Computed values

When Ga5 Sr2 Zn3 [P4̄m2] is calculated with r2SCAN (remark: metallic, and in good metals electrons carry most of the heat), the ratio of bulk to shear moduli (K/G) is 1.95, the longitudinal acoustic velocity is 4.09 km s⁻¹, the shear wave velocity is 2.26 km s⁻¹, the mean sound velocity v_m is 2.52 km s⁻¹, the Debye temperature T_D is 275 K and the κ_min is 0.64 W/mK.
We ran r²SCAN+rVV10 on Zr(HPO3)2 [P-3] and found that its ratio of bulk to shear moduli (K/G) is 1.12, its longitudinal acoustic velocity is 4.50 km s⁻¹, its shear wave velocity is 2.88 km s⁻¹, its mean sound velocity v_m is 3.16 km s⁻¹, its Debye temperature T_D is 408 K and its κ_min is 1.1 W/mK.
We ran r2SCAN on Al2 Hf1 Mn1 [Cmcm] (remark: metallic, and in good metals electrons carry most of the heat) and found that its ratio of bulk to shear moduli (K/G) is 1.54, its longitudinal acoustic velocity is 5.51 km s⁻¹, its shear wave velocity is 3.25 km s⁻¹, its mean sound velocity v_m is 3.60 km s⁻¹, its Debye temperature T_D is 421 K and its κ_min is 1.0 W/mK.
When P4 Pd4 Ti3 [Pm] is calculated with r2SCAN (remark: metallic, and in good metals electrons carry most of the heat), the ratio of bulk to shear moduli (K/G) is 2.39, the longitudinal acoustic velocity is 5.97 km s⁻¹, the shear wave velocity is 3.09 km s⁻¹, the mean sound velocity v_m is 3.46 km s⁻¹, the Debye temperature T_D is 415 K and the κ_min is 1.1 W/mK.